Simulation summary

CoP₂O₇ (P1̄)
functional: r2SCAN+U
inverse volume compressibility: 23.8 GPa

hafnium disulfide (P6₃/mmc)
functional: r2SCAN+rVV10
inverse volume compressibility: 22.2 GPa
experiment: HfS2 (P-3m1): bulk modulus = 31.9 GPa